Simulation summary

Mo3Si2 in P4/mbm, no. 127; PBEsol; unit cell volume (10 atoms): 140.7 Å³
Ge2Si in I-4m2, no. 119; r2SCAN; unit cell volume: 261.4 Å³; number of atoms in the cell: 12
Fe4Co2NiIr in P4/mmm; r2SCAN; unit cell volume: 96.48 Å³; number of formula units Z: 1; volume per atom: 12.06 Å³
SnV3N in Pm-3m, no. 221; LAK; unit cell volume: 66.67 Å³; number of formula units Z: 1
ZrSi5N8 in Pm, no. 6; PBEsol; unit cell volume (14 atoms): 160.7 Å³
In3AsTe2 in P-3m1, no. 164; r2SCAN+rVV10; unit cell volume (6 atoms): 161.9 Å³; volume per atom: 26.99 Å³
Nb3TaSe8 in P2/m, no. 10; PBEsol; unit cell volume: 254.7 Å³; number of formula units Z: 1
SnGa2MgN4 in Pmn2_1, no. 31; r2SCAN; unit cell volume (Z = 2): 201.1 Å³
In2STe2 in Imm2, no. 44; WC; unit cell volume: 315.6 Å³; number of atoms in the cell: 10
cubic inverse perovskite Sr3GeO; r2SCAN+rVV10; unit cell volume (5 atoms): 126.7 Å³; volume per atom: 25.33 Å³
MoGaZn2O5 in P3m1, no. 156; r2SCAN+U; unit cell volume (Z = 1): 103.6 Å³
CuNaH2S2 in Pccm, no. 49; PET-OMat-S+D3(BJ) (machine-learned potential) (remark: doubtful: it relaxed to a cell whose proportions differ from the given one's by over 8%); unit cell volume: 182.6 Å³; number of atoms in the cell: 12